First-principles data

Compound & Space group & Functional & 50 K vibrational entropy [J/(mol K)] & 100 K vibrational entropy [J/(mol K)] & 200 K vibrational entropy [J/(mol K)] & 298 K vibrational entropy [J/(mol K)] & 600 K vibrational entropy [J/(mol K)] & 1000 K vibrational entropy [J/(mol K)] \\
\hline
Nb10Ga6C & P-31m & r2SCAN meta-GGA & 32 & 141 & 347 & 495 & 777 & 991 \\